At the r2SCAN+U level, Cs2KPuCl6 (space group P21/c) shows a V_zz at the Cs nucleus of -2.33 ×10²¹ V/m², an asymmetry parameter of the electric field gradient at Cs of 0.68, a magnitude of the Cs quadrupole coupling constant of 0.193 MHz, a max. NQR freq. (Cs) of 0.039 MHz, a V_zz at the K nucleus of -0.25 ×10²¹ V/m² and an asymmetry parameter of the electric field gradient at K of 0.88.
At the r2SCAN+rVV10 level, RbSeH·H2O (space group No. 36) shows a V_zz at the Rb nucleus of 1.67 ×10²¹ V/m², an asymmetry parameter of the electric field gradient at Rb of 0.10, a magnitude of the Rb quadrupole coupling constant of 5.39 MHz, a max. NQR freq. (Rb) of 2.70 MHz, a V_zz at the O nucleus of -12.7 ×10²¹ V/m² and an asymmetry parameter of the electric field gradient at O of 0.82.
At the r2SCAN level, Mg2Pd3Au4 (space group C2/m) shows a V_zz at the Mg nucleus of -0.41 ×10²¹ V/m², an asymmetry parameter of the electric field gradient at Mg of 0.70, a magnitude of the Mg quadrupole coupling constant of 1.98 MHz and a max. NQR freq. (Mg) of 0.551 MHz.
According to r2SCAN, InLaNY2 (space group No. 123) has a V_zz at the In nucleus of 3.97 ×10²¹ V/m², an asymmetry parameter of the electric field gradient at In of 0.00, a magnitude of the In quadrupole coupling constant of 74.1 MHz, a max. NQR freq. (In) of 12.3 MHz, a V_zz at the N nucleus of -1.53 ×10²¹ V/m² and an asymmetry parameter of the electric field gradient at N of 0.00.
At the r2SCAN level, Hf2TiNi2Pd2As4 (space group Pm) shows a V_zz at the Ti nucleus of -1.50 ×10²¹ V/m², an asymmetry parameter of the electric field gradient at Ti of 0.77, a magnitude of the Ti quadrupole coupling constant of 8.95 MHz and a max. NQR freq. (Ti) of 1.80 MHz.
At the r2SCAN+rVV10 level, Cs2PaI5Cl (space group I4mm) shows a V_zz at the Cs nucleus of 1.36 ×10²¹ V/m², an asymmetry parameter of the electric field gradient at Cs of 0.12, a magnitude of the Cs quadrupole coupling constant of 0.113 MHz, a max. NQR freq. (Cs) of 0.024 MHz, a V_zz at the Cl nucleus of 0.91 ×10²¹ V/m² and an asymmetry parameter of the electric field gradient at Cl of 0.00.
According to r2SCAN, Sc4ZrIn (space group Pmmm) has a V_zz at the Zr nucleus of 1.39 ×10²¹ V/m², an asymmetry parameter of the electric field gradient at Zr of 0.42, a magnitude of the Zr quadrupole coupling constant of 5.90 MHz, a max. NQR freq. (Zr) of 1.71 MHz, a V_zz at the In nucleus of 17.1 ×10²¹ V/m² and an asymmetry parameter of the electric field gradient at In of 0.31.
According to r2SCAN, GaIn2Rh2 (space group No. 127) has a V_zz at the Ga nucleus of 15.1 ×10²¹ V/m², an asymmetry parameter of the electric field gradient at Ga of 0.00, a magnitude of the Ga quadrupole coupling constant of 62.4 MHz and a max. NQR freq. (Ga) of 31.2 MHz.
At the r2SCAN level, Pt7InSb2 (space group I4/mmm) shows a V_zz at the In nucleus of -0.45 ×10²¹ V/m², an asymmetry parameter of the electric field gradient at In of 0.00, a magnitude of the In quadrupole coupling constant of 8.39 MHz, a max. NQR freq. (In) of 1.40 MHz, a V_zz at the Sb nucleus of -3.85 ×10²¹ V/m² and an asymmetry parameter of the electric field gradient at Sb of 0.00.
According to r2SCAN, Ga2Sn2Zr5 (space group No. 64) has a V_zz at the Ga nucleus of 3.02 ×10²¹ V/m², an asymmetry parameter of the electric field gradient at Ga of 0.21, a magnitude of the Ga quadrupole coupling constant of 12.5 MHz, a max. NQR freq. (Ga) of 6.29 MHz, a V_zz at the Sn nucleus of 13.6 ×10²¹ V/m² and an asymmetry parameter of the electric field gradient at Sn of 0.23.
At the r2SCAN level, Ge2Ni3Sr (space group No. 12) shows a V_zz at the Sr nucleus of -3.36 ×10²¹ V/m², an asymmetry parameter of the electric field gradient at Sr of 0.25, a magnitude of the Sr quadrupole coupling constant of 24.8 MHz and a max. NQR freq. (Sr) of 4.11 MHz.
According to r2SCAN, CaHfKO6Sb (space group No. 216) has a V_zz at the K nucleus of 0.00 ×10²¹ V/m², a V_zz at the Ca nucleus of 0.00 ×10²¹ V/m², a V_zz at the Hf nucleus of 0.00 ×10²¹ V/m², a V_zz at the Sb nucleus of 0.00 ×10²¹ V/m², a V_zz at the O nucleus of 7.23 ×10²¹ V/m² and an asymmetry parameter of the electric field gradient at O of 0.66.
According to r2SCAN, GeLaOsSi (space group No. 11) has a V_zz at the La nucleus of -3.83 ×10²¹ V/m², an asymmetry parameter of the electric field gradient at La of 0.98, a magnitude of the La quadrupole coupling constant of 19.1 MHz, a max. NQR freq. (La) of 3.66 MHz, a V_zz at the Ge nucleus of -9.90 ×10²¹ V/m² and an asymmetry parameter of the electric field gradient at Ge of 0.98.
At the r2SCAN level, Ca2S4ScY (space group No. 10) shows a V_zz at the Y nucleus of -0.40 ×10²¹ V/m², an asymmetry parameter of the electric field gradient at Y of 0.06, a V_zz at the Sc nucleus of -0.24 ×10²¹ V/m², an asymmetry parameter of the electric field gradient at Sc of 0.04, a magnitude of the Sc quadrupole coupling constant of 1.26 MHz and a max. NQR freq. (Sc) of 0.271 MHz.
According to r2SCAN+rVV10, CeCsSeTe (space group No. 164) has a V_zz at the Cs nucleus of -10.8 ×10²¹ V/m², an asymmetry parameter of the electric field gradient at Cs of 0.00, a magnitude of the Cs quadrupole coupling constant of 0.898 MHz, a max. NQR freq. (Cs) of 0.192 MHz, a V_zz at the Te nucleus of 2.20 ×10²¹ V/m² and an asymmetry parameter of the electric field gradient at Te of 0.02.
At the r2SCAN+rVV10 level, Ag2CdSnTe4 (space group No. 121) shows a V_zz at the Te nucleus of 41.2 ×10²¹ V/m² and an asymmetry parameter of the electric field gradient at Te of 0.44.